r²SCAN+rVV10 with HSE06 band edges run on wurtz-kesterite Ag2ZnSiS4(010) deposited on cubic aluminum phosphide (111)A finished: valence offset (film less substrate) = -0.44 eV, conduction offset (film less substrate) = 0.28 eV